First-principles data

Calculations on ScNiRhSi3 (I4/mmm) with DFT (r2SCAN) yield an unscreened intraband plasma energy of 3.69 eV, a minimum unscreened plasma energy over polarizations of 2.91 eV, a lowest plasmon excitation energy of 19.14 eV, a −ε1/ε2 at 633 nm of 0.04, a solar absorptance of an opaque sample of 45 % and a daylight transmittance of a 10 nm film of 28 %.
With r2SCAN+rVV10, we obtain for Ba2 Hf1 S2 Te2 (I4/mmm, no. 139) (at a temperature of 600 K) a median group velocity of heat-carrying phonons along the direction of lowest thermal conductivity of 1.6 km s⁻¹ and a median relaxation time of heat-carrying phonons along the lowest-κ direction of 11 ps.
With PBEsol+DMFT at 600 K, we obtain for GdFeO3-type BiMnO3 a DMFT magnetic-ion character of the band-edge states (lesser of the two edge values, 0 if there is no gap or a broad band defines it) of 0.00 %.
Calculations on Ag1 Cl6 Hf1 Na1 (P-31c, no. 163) with r2SCAN+rVV10 yield an in-plane (ab) electron effective mass of 2.9 m_e.
Calculations on Ag1 Pd1 Y1 (I4mm, no. 107) with DFT (r2SCAN) yield a g(EF) of 0.51 per eV per atom.
With PET-OMAD, Reuss's bound at 300 K, on a structure that the potential relaxed and DFT didn't, we obtain for cadmoselite (CdSe) an incompressibility of 50 GPa. In experiments on it, the bulk modulus is 55 GPa.
With DFT (r2SCAN), we obtain for Au1 Nb1 Pd14 (P4/mmm, no. 123) an atomic volume of 15.2 Å³/atom.
With r2SCAN+rVV10, we obtain for cubic CuI(110) covered by ScAlO3(001) a work of separation (WoS) of 0.52 J/m^2, a smallest cross-interface atomic separation of 1.91 Å and an interface dipole of -0.09 eV.
Calculations on the C14H16CdN2O6S(010) surface (C2/c, no. 15) (2 H (out of H2S) termination above 2 C (out of C6H4O4), 2 H, a half layer of C, 2 H, C4H4O4 (out of C6H4O4), S (out of H2S) and C2N2) with r2SCAN+rVV10 yield a perpendicular relaxation of the outermost hydrogen atoms away from the slab's central plane of -0.04 Å.
With r2SCAN+U shifted to the HSE06 gap, we obtain for B1 F6 In1 Mn1 (C2, no. 5) a direct absorption onset at α = 1 μm⁻¹ of 4.71 eV, a calculated onset energy in excess of the band gap Eg of 0.37 eV, a direct absorption onset at α = 10 μm⁻¹ of 4.73 eV, a direct absorption coefficient at 589 nm of 0.00 per μm and a photovoltaic efficiency limit of a 0.5 μm film from direct optical transitions of 0.0 %.
With r2SCAN+D3(BJ), we obtain for Re1 S3 Se1 V1 (P3m1, no. 156) (remark: doubtful: a missing or small moment may come from starting with too little spin, or none) an E_form of -0.71 eV atom⁻¹.
With r2SCAN+rVV10, we obtain for Cl6 Cs2 K1 Pu1 (P2_1/c, no. 14) a ΔE_hull of 10 meV per atom, a cohesive energy of the solid of 3.84 eV atom⁻¹, a density ρ of 3.64 g/cc and a heat of formation with spin-orbit effects included of -2.425 eV atom⁻¹.
Calculations on Cu1 Ir1 Rh6 (C2/m, no. 12) with DFT (r2SCAN) yield a CIE 1976 lightness of 92, a colour parameter a* of 0.00, a b* of 3 and a CIELAB chroma of 3.
With learned potential, on a structure that it relaxed and DFT didn't, we obtain for the In1 Ni2 Tm2(010) surface (Cmmm, no. 65) a MLIP adsorption energy of CO at the MLIP-relaxed geometry, without DFT relaxation of -1.72 eV.
Calculations on Na2Mg(CO3)2 (R-3) with r2SCAN+SOC yield a spin splitting ΔEVB of 0.00 meV, a linear spin-splitting coefficient for holes of 0.00 eV Å, a spin-orbit-induced spin splitting in the conduction band of 0.00 meV and a SOC-induced spin-splitting parameter α (conduction band) of 0.00 eV Å.
Calculations on Ag1 F6 Mg1 Pd1 (C2/c, no. 15) with DFT (r2SCAN) yield a Weiss temperature θW of 6.5 K.